First-principles data

We ran r2SCAN on TaCu$_5$Nd$_2$Ba$_4$O$_{14}$ (space group P4/mbm, #127) (remark: 4f moments left out) and found that its total magnetic moment is 0.00 μB/formula unit.
When TiNbAs (space group Pnma) is calculated with r2SCAN, the total magnetic moment is 0.00 μB/formula unit.
When Sn$_3$CuAg$_4$Se$_8$ (space group C2/m, #12) is calculated with r2SCAN, the total magnetic moment is 0.00 μB/formula unit.
We ran r2SCAN+rVV10 on Cr$_4$Sr$_2$KP$_4$ (space group I4mm, #107) and found that its total magnetic moment is 0.00 μB/formula unit.
When LaPS (space group Pnma, #62) is calculated with PBE, the total magnetic moment is 0.00 μB/formula unit.
We ran r2SCAN on V$_2$HfGaN$_2$ (space group P6$_3$/mmc, #194) and found that its total magnetic moment is 0.00 μB/formula unit.
When Li5MgNbP4 (space group P-42m) is calculated with HSE06, the total magnetic moment is 0.00 μB/formula unit.
We ran r2SCAN+rVV10 on CuCaP$_2$O$_7$ (space group P2$_1$/c, #14) (remark: in its own antiferromagnetic order) and found that its total magnetic moment is 0.00 μB/formula unit.
When AsS$_2$ (space group P2$_1$, #4) is calculated with r2SCAN+rVV10, the total magnetic moment is 0.00 μB/formula unit.
When Mg2IrO4 (space group I4/mmm) is calculated with r2SCAN (remark: the magnetic order is undecided), the total magnetic moment is 0.95 μB/formula unit.
When MnP-type iridium monosilicide (space group Pnma, #62) is calculated with BLYP, the total magnetic moment is 0.00 μB/formula unit.
When TaCo2Ni (space group Pmm2) is calculated with PBE (remark: another spin order may be lower), the total magnetic moment is 2.22 μB/formula unit.